Calculations on intermetallic HfNb<sub>2</sub>Ni<sub>6</sub>Ga<sub>3</sub> (Immm, #71) with DFT (PBEsol) yield a volume of the conventional unit cell (Z = 2) of 314.7 Å³ and a volume per atom of 13.11 Å³.
With GFN1-xTB (tight binding), we obtain for CsCl-type nickel monosilicide a unit cell volume (2 atoms) of 26.07 Å³.
Calculations on Cs<sub>6</sub>AcSc(AsO<sub>4</sub>)<sub>4</sub> (C2/m, #12) with DFT (r2SCAN) yield a unit cell volume (56 atoms) of 1074 Å³.
With rev-vdW-DF2, we obtain for cobalt thiophosphate (C2/m, #12) a volume of the conventional unit cell (Z = 4) of 346.5 Å³ and a volume per atom of 17.32 Å³.
Calculations on Sc<sub>3</sub>WC<sub>4</sub> (scandium tungsten carbide) (Immm, #71) with DFT (r2SCAN) yield a unit cell volume (Z = 2) of 190.6 Å³.
Calculations on PdFe6 (C2/m) with EAM (force field) yield a conventional cell volume (14 atoms) of 168.2 Å³.
Calculations on Zn<sub>5</sub>S<sub>3</sub>Se<sub>2</sub> (Imm2, #44) with MACE-MPA-0 (machine-learned potential) yield a cell volume V of 431.3 Å³ and a number of formula units Z of 2.
With DFT (LDA), we obtain for SnSTe (R-3m) a conventional cell volume (hexagonal axes, Z = 6) of 448.6 Å³.
With DFT (PBEsol), we obtain for TlYbF3 (Pm-3m) (remark: doubtful: two programs disagree under PBEsol) a cell volume V (5 atoms) of 81.73 Å³.
With r2SCAN+rVV10, we obtain for Mn<sub>5</sub>TeCl<sub>9</sub> (P2<sub>1</sub>2<sub>1</sub>2, #18) a cell volume of 1344 Å³ and a number of atoms in the cell of 60.
Calculations on Ni<sub>4</sub>SiGe<sub>3</sub> (Pm, #6) with revTPSS yield a volume of the unit cell (8 atoms) of 99.28 Å³ and a volume per atom of 12.41 Å³.
Calculations on PtTe (platinum telluride) (R-3m, #166) with DFT (PBE) yield a cell volume (hexagonal axes, Z = 6) of 284.8 Å³ and a volume per atom of 23.74 Å³.
With BEEF-vdW, we obtain for Gd<sub>2</sub>Pt<sub>2</sub>O<sub>7</sub> (gadolinium platinum oxide) (Fd-3m, #227) a volume of the unit cell of 1131 Å³ and a number of formula units Z of 8.
Calculations on In<sub>2</sub>B<sub>2</sub>NSb<sub>3</sub> (P3m1, #156) with DFT (PBEsol) yield a cell volume V of 166.7 Å³, a number of formula units Z of 1 and a volume per atom of 20.84 Å³.
Calculations on wurtzite beryllium monosulfide with DFT (PBEsol) yield a unit cell volume of 56.67 Å³, a number of atoms in the cell of 4 and a volume per atom of 14.17 Å³.
Calculations on LiAc<sub>4</sub>AuO<sub>8</sub> (lithium actinium gold oxide) (Cmmm, #65) with DFT (r2SCAN) yield a conventional cell volume of 454.7 Å³ and a number of formula units Z of 2.
With CHGNet 0.3.0+D3(BJ) (machine-learned potential), we obtain for Zn<sub>2</sub>SnSiO<sub>6</sub> (R3, #146) a volume of the unit cell (hexagonal axes) of 301.2 Å³ and a number of formula units Z of 3.
With r2SCAN+rVV10, we obtain for C28H18N6O10Zn2 (P-1) a unit cell volume (64 atoms) of 629.1 Å³.
With r2SCAN+rVV10, we obtain for Cs<sub>7</sub>SbH<sub>2</sub>Br<sub>2</sub> (Imm2, #44) a unit cell volume (Z = 2) of 1117 Å³ and a volume per atom of 46.56 Å³.
With DFT (r2SCAN), we obtain for LaPt3Zn2 (P6/mmm) a unit cell volume (6 atoms) of 107.8 Å³ and a volume per atom of 17.96 Å³.
With DFT (LDA), we obtain for NpAsSe (P4/nmm) a unit cell volume of 122.2 Å³, a number of formula units Z of 2 and a volume per atom of 20.36 Å³.
Calculations on Y2PtAg (P21/m) with DFT (r2SCAN) yield a conventional cell volume (Z = 2) of 185.8 Å³.
Calculations on intermetallic Pd<sub>3</sub>Bi (I4/mmm, #139) with hybrid DFT (HSE06) yield a cell volume V of 137.2 Å³, a number of atoms in the cell of 8 and a volume per atom of 17.15 Å³.
With DFT (PBEsol), we obtain for GaVO4 (Cmcm) a cell volume (Z = 4) of 276.6 Å³.